DFT results

Within r2SCAN with HSE06 band edges, a N dopant on a Se site in marcasite-type FeSe2 (remark: further charges may be stable) is found to have a number of unpaired electrons per defect of charge +1 of 0.00, a number of unpaired electrons per defect of charge 0 of 1 and a number of unpaired electrons per defect of charge -1 of 0.00.
Within r2SCAN meta-GGA, Ti2IrPtCu2In2 (space group P-4m2) is found to have an absorption cross section per particle volume (C_abs/V) for a small sphere immersed in water, 400 to 700 nm of 12 μm²/μm³ and an absorption cross section per particle volume (C_abs/V) for a small sphere immersed in water, 700 to 1350 nm of 3.1 μm²/μm³.
Sr2Ag3 (space group Immm) was studied in r2SCAN meta-GGA, where its zz component of the Sr electric-field-gradient tensor in its principal axis system equals 2.33 ×10²¹ V/m², its EFG asymmetry parameter η at the Sr site equals 0.83, its modulus of the strontium nuclear quadrupole coupling e²Qq/h equals 17.2 MHz and its highest nuclear quadrupole resonance frequency of strontium equals 2.70 MHz.
Mg2C3 (space group C2/m) was studied in the study of doping limits (r2SCAN, against HSE06's band edges), where its n-type doping limit below the CBM equals 0.112 eV and its p-type Fermi-level pinning energy above the valence-band maximum equals 0.32 eV.
The (102) facet of LaPd4B (space group Pnma) was studied in r2SCAN meta-GGA, where its surface energy γ equals 1.42 J/m^2.
Within r2SCAN meta-GGA, La4RhIrAu2 (space group P2/m) is found to have an elastic tensor component C11 of 96.4 GPa, an elastic tensor component C12 of 47.3 GPa, an elastic tensor component C13 of 51.0 GPa, an elastic tensor component C22 of 97.7 GPa, an elastic tensor component C23 of 51.5 GPa and an elastic tensor component C33 of 83.6 GPa.
Within SevenNet-0 (machine-learned potential), Ba2InSnP (space group P2_1/m) is found to have a lowest zone-center optical phonon frequency (negative if imaginary) of 36.51 cm⁻¹.
Ce3BiO4Cl4 (space group Pmm2) was studied in r2SCAN+U shifted to the HSE06 gap, where its refractive index in the long-wavelength limit equals 2.00, its electronic dielectric constant equals 3.99, its index of refraction n for 589 nm light equals 2.03, its double refraction at long wavelengths equals 0.056, its birefringence at 589 nm equals 0.059 and its νd equals 40.
Within PBEsol with spin–orbit coupling, MnP-type ZrTe is found to have a plasma energy ħω_p of 2.2 eV, a vF,rms of 0.31 ×10⁶ m/s, a logarithmic average phonon frequency ω_log of 14 meV, an Allen–Dynes root-mean-square phonon frequency ω2 of 17 meV, a λ⟨ω²⟩ of 86 meV² and a phonon energy at 50% of the integrated e-ph coupling strength λ of 15 meV.
tetragonal KN3 (space group I4/mcm) was studied in r2SCAN meta-GGA, where its dE_g/dP equals 41.1 meV/GPa, its calculated volumetric deformation potential of the energy gap equals -0.98 eV, its calculated change in the smallest direct energy gap per unit volumetric strain equals -0.98 eV and its bulk modulus B equals 23.8 GPa. When it is measured, the bulk modulus is 18.6 GPa.
Within r2SCAN meta-GGA, a self-trapped electron polaron in Zn4Se3S (space group R3m) (remark: no self-trapped carrier was found) is found to have a trapping energy E_trap of 0.00 eV.
YHfCoAs2 (space group P6_3mc) was studied in r2SCAN meta-GGA, where its calculated smallest direct gap equals 0.14 eV and its calculated energy gap including spin-orbit interaction equals 0.11 eV.